Computed values

tetragonal Rh2PdSb [I4/mmm] by r2SCAN => energy above the convex hull 64 meV atom⁻¹, cohesive energy (E_coh) 4.66 eV per atom, DOS at the Fermi level 0.88 per eV per atom, unrenormalised electronic heat capacity coefficient 8.36 mJ/(mol K²), density ρ 11.67 g/cm^3, E_form (SOC) -0.275 eV per atom
tetragonal Ca6Al2N [I4/mmm] by r2SCAN => energy above the convex hull 6 meV atom⁻¹, cohesive energy (E_coh) 3.16 eV per atom, DOS at the Fermi level 0.69 per eV per atom, unrenormalised electronic heat capacity coefficient 14.58 mJ/(mol K²), density ρ 2.08 g/cm^3
cubic ZrNbW4 [F-43m] by r2SCAN => energy above the convex hull 69 meV atom⁻¹, cohesive energy (E_coh) 7.36 eV per atom, DOS at the Fermi level 0.43 per eV per atom, unrenormalised electronic heat capacity coefficient 6.12 mJ/(mol K²), density ρ 14.18 g/cm^3, E_form (SOC) -0.018 eV per atom
orthorhombic ScZr [Pnma] by r2SCAN => energy above the convex hull 16 meV atom⁻¹, cohesive energy (E_coh) 4.85 eV per atom, DOS at the Fermi level 1.06 per eV per atom, unrenormalised electronic heat capacity coefficient 5.02 mJ/(mol K²), density ρ 4.74 g/cm^3
tetragonal WRu2Zn [P4/mmm] by r2SCAN => energy above the convex hull 57 meV atom⁻¹, cohesive energy (E_coh) 5.63 eV per atom, DOS at the Fermi level 0.47 per eV per atom, unrenormalised electronic heat capacity coefficient 4.44 mJ/(mol K²), density ρ 13.27 g/cm^3, E_form (SOC) -0.113 eV per atom
LaRh3P2 [C2/m] by r2SCAN => energy above the convex hull 27 meV atom⁻¹, cohesive energy (E_coh) 5.64 eV per atom, DOS at the Fermi level 0.33 per eV per atom, unrenormalised electronic heat capacity coefficient 4.68 mJ/(mol K²), density ρ 8.69 g/cm^3
tetragonal La2Ni3AgGe4 [P-4m2] by r2SCAN => energy above the convex hull 43 meV atom⁻¹, cohesive energy (E_coh) 4.65 eV per atom, DOS at the Fermi level 0.51 per eV per atom, unrenormalised electronic heat capacity coefficient 12.1 mJ/(mol K²), density ρ 7.88 g/cm^3
Hf2RhAu [P4/mmm] by r2SCAN => energy above the convex hull 120 meV atom⁻¹, cohesive energy (E_coh) 6.05 eV per atom, DOS at the Fermi level 0.77 per eV per atom, unrenormalised electronic heat capacity coefficient 7.20 mJ/(mol K²), density ρ 14.9 g/cm^3, E_form (SOC) -0.669 eV per atom
tetragonal Fe3Rh12Pt [P4/mmm] by r2SCAN => energy above the convex hull 34 meV atom⁻¹, cohesive energy (E_coh) 5.39 eV per atom, DOS at the Fermi level 1.01 per eV per atom, unrenormalised electronic heat capacity coefficient 38.1 mJ/(mol K²), density ρ 12.16 g/cm^3, E_form (SOC) -0.080 eV per atom
hexagonal NbNiZn [P-62m] by r2SCAN => energy above the convex hull 30 meV atom⁻¹, cohesive energy (E_coh) 4.40 eV per atom, DOS at the Fermi level 0.47 per eV per atom, unrenormalised electronic heat capacity coefficient 3.33 mJ/(mol K²), density ρ 8.74 g/cm^3
C15 CaIr2 [Fd-3m] by r2SCAN => energy above the convex hull 21 meV atom⁻¹, cohesive energy (E_coh) 5.97 eV per atom, DOS at the Fermi level 0.61 per eV per atom, unrenormalised electronic heat capacity coefficient 4.32 mJ/(mol K²), density ρ 13.21 g/cm^3, E_form (SOC) -0.534 eV per atom
tetragonal Ni5SnTe2 [I4/mmm] by r2SCAN+rVV10 => energy above the convex hull 0.0 meV atom⁻¹, cohesive energy (E_coh) 4.34 eV per atom, DOS at the Fermi level 0.47 per eV per atom, unrenormalised electronic heat capacity coefficient 8.80 mJ/(mol K²), density ρ 8.24 g/cm^3, E_form (SOC) -0.208 eV per atom
rhombohedral Sr3RuO6 [R-3] by r2SCAN => energy above the convex hull 49 meV atom⁻¹, cohesive energy (E_coh) 5.18 eV per atom, DOS at the Fermi level 0.57 per eV per atom, unrenormalised electronic heat capacity coefficient 13.4 mJ/(mol K²), density ρ 4.85 g/cm^3
hexagonal Y3CrAl3Sn2 [P-62m] by r2SCAN => energy above the convex hull 55 meV atom⁻¹, cohesive energy (E_coh) 4.25 eV per atom, DOS at the Fermi level 0.24 per eV per atom, unrenormalised electronic heat capacity coefficient 5.04 mJ/(mol K²), density ρ 5.28 g/cm^3, E_form (SOC) -0.571 eV per atom
tetragonal BaNi2SbAs [P4/nmm] by r2SCAN => energy above the convex hull 93 meV atom⁻¹, cohesive energy (E_coh) 3.96 eV per atom, DOS at the Fermi level 0.67 per eV per atom, unrenormalised electronic heat capacity coefficient 7.85 mJ/(mol K²), density ρ 7.31 g/cm^3, E_form (SOC) -0.613 eV per atom
tetragonal Hf2Pd2Ag2InAl [P-4m2] by r2SCAN => energy above the convex hull 73 meV atom⁻¹, cohesive energy (E_coh) 4.53 eV per atom, DOS at the Fermi level 0.36 per eV per atom, unrenormalised electronic heat capacity coefficient 6.72 mJ/(mol K²), density ρ 10.98 g/cm^3, E_form (SOC) -0.444 eV per atom
orthorhombic La2MnInSe5 [Cmc21] by r2SCAN+rVV10 => energy above the convex hull 75 meV atom⁻¹, cohesive energy (E_coh) 4.71 eV per atom, DOS at the Fermi level 0.04 per eV per atom, unrenormalised electronic heat capacity coefficient 0.81 mJ/(mol K²), density ρ 6.19 g/cm^3
orthorhombic Ag3Au4Ga [Immm] by r2SCAN => energy above the convex hull 72 meV atom⁻¹, cohesive energy (E_coh) 3.18 eV per atom, DOS at the Fermi level 0.28 per eV per atom, unrenormalised electronic heat capacity coefficient 5.20 mJ/(mol K²), density ρ 14.15 g/cm^3, E_form (SOC) -0.042 eV per atom
tetragonal Ti5AuGa2 [I4/mcm] by r2SCAN => energy above the convex hull 68 meV atom⁻¹, cohesive energy (E_coh) 4.48 eV per atom, DOS at the Fermi level 0.63 per eV per atom, unrenormalised electronic heat capacity coefficient 11.92 mJ/(mol K²), density ρ 7.14 g/cm^3, E_form (SOC) -0.432 eV per atom
hexagonal Co13Rh3 [P-6m2] by r2SCAN => energy above the convex hull 26 meV atom⁻¹, cohesive energy (E_coh) 4.85 eV per atom, DOS at the Fermi level 0.71 per eV per atom, unrenormalised electronic heat capacity coefficient 26.7 mJ/(mol K²), density ρ 9.71 g/cm^3
Mg4Pt2InGa [P-6m2] by r2SCAN => energy above the convex hull 34 meV atom⁻¹, cohesive energy (E_coh) 3.57 eV per atom, DOS at the Fermi level 0.30 per eV per atom, unrenormalised electronic heat capacity coefficient 5.60 mJ/(mol K²), density ρ 7.46 g/cm^3, E_form (SOC) -0.627 eV per atom
monoclinic PdPtZn4 [C2/m] by r2SCAN => energy above the convex hull 46 meV atom⁻¹, cohesive energy (E_coh) 3.06 eV per atom, DOS at the Fermi level 0.27 per eV per atom, unrenormalised electronic heat capacity coefficient 3.84 mJ/(mol K²), density ρ 11.11 g/cm^3, E_form (SOC) -0.435 eV per atom
tetragonal Ba2MgAg3As4 [P-4m2] by r2SCAN => energy above the convex hull 41 meV atom⁻¹, cohesive energy (E_coh) 3.28 eV per atom, DOS at the Fermi level 0.16 per eV per atom, unrenormalised electronic heat capacity coefficient 3.9 mJ/(mol K²), density ρ 6.46 g/cm^3
monoclinic InTi5Se2S6 [C2/m] by r2SCAN => energy above the convex hull 38 meV atom⁻¹, cohesive energy (E_coh) 4.92 eV per atom, DOS at the Fermi level 0.37 per eV per atom, unrenormalised electronic heat capacity coefficient 12.2 mJ/(mol K²), density ρ 4.32 g/cm^3